{"compound": "orthorhombic Li2GeSe3", "space_group": "Imm2, orthorhombic", "system": "(001)-plane biaxial strain: +2%", "method": "HSE06", "cell length a [angstrom]": 3.986, "b [angstrom]": 12.36, "c-axis length [angstrom]": 5.845, "density [g/cm³]": 3.730, "mean distance to the closest neighbouring atom [angstrom]": 2.403, "shortest Se–neighbor distance in the first coordination shell [angstrom]": 2.307}
{"compound": "trigonal BiTeI", "space_group": "P3m1, trigonal", "method": "PBEsol", "cell length a [angstrom]": 4.336, "c-axis length [angstrom]": 6.879, "measured": "a = 4.31, c = 6.83 Å (CdI2 type (C6))"}
{"compound": "monoclinic Ni3Rh4", "space_group": "Cm, monoclinic", "method": "PBEsol", "cell length a [angstrom]": 8.230, "b [angstrom]": 3.652, "c-axis length [angstrom]": 5.779, "density [g/cm³]": 11.34, "mean distance to the closest neighbouring atom [angstrom]": 2.544, "∠(a, c) of the conventional cell [°]": 97.89}
{"compound": "B11 AuTi", "space_group": "P4/nmm, tetragonal", "method": "PBE", "cell length a [angstrom]": 3.350, "c-axis length [angstrom]": 6.112, "measured": "a = 3.33 Å (TiCu type (B11), room-temperature phase)"}